Computed values

DFT-r2SCAN gives orthorhombic LaZnZr2N4 in Cmcm, no. 63 a magnitude of e²qQ/h at the Zn site of 1.49 MHz, a highest NQR transition frequency for Zn of 0.406 MHz, an electric field gradient (EFG) V_zz at zirconium nuclei of -2.79 ×10²¹ V/m², a η of the EFG at Zr of 0.77, a magnitude of e²qQ/h at the Zr site of 11.9 MHz and a highest NQR transition frequency for Zr of 3.26 MHz.

DFT-r2SCAN gives Sc2MgHfP4 in P2/m a magnitude of e²qQ/h at the Hf site of 391 MHz and a highest NQR transition frequency for Hf of 82.1 MHz.

r2SCAN+rVV10 predicts that orthorhombic K2CuNbS4 in Fddd, no. 70 has a magnitude of e²qQ/h at the Cu site of 8.25 MHz, a highest NQR transition frequency for Cu of 4.30 MHz, an electric field gradient (EFG) V_zz at niobium nuclei of -5.08 ×10²¹ V/m², a η of the EFG at Nb of 0.70, a magnitude of e²qQ/h at the Nb site of 39.3 MHz and a highest NQR transition frequency for Nb of 6.29 MHz.

DFT-r2SCAN predicts that EuLuSi4N7 in P63mc has a magnitude of e²qQ/h at the Lu site of 207 MHz and a highest NQR transition frequency for Lu of 44.4 MHz.

DFT-r2SCAN predicts that tetragonal Ca2Pt4Ga3Ge in P-4m2, no. 115 has a magnitude of e²qQ/h at the Ge site of 24.8 MHz and a highest NQR transition frequency for Ge of 4.14 MHz.

DFT-r2SCAN gives orthorhombic Mg2MnAl3 in Cmcm, no. 63 a magnitude of e²qQ/h at the Mn site of 23.3 MHz and a highest NQR transition frequency for Mn of 6.96 MHz.

DFT-r2SCAN gives tetragonal CrPd5Sb in P4/mmm, no. 123 a magnitude of e²qQ/h at the Sb site of 54.9 MHz and a highest NQR transition frequency for Sb of 16.5 MHz.

r2SCAN+rVV10 predicts that K5OIBr2 in Immm has a magnitude of e²qQ/h at the I site of 57.5 MHz, a highest NQR transition frequency for I of 16.0 MHz, an electric field gradient (EFG) V_zz at bromine nuclei of 0.85 ×10²¹ V/m², a η of the EFG at Br of 0.96, a magnitude of e²qQ/h at the Br site of 6.33 MHz and a highest NQR transition frequency for Br of 3.62 MHz.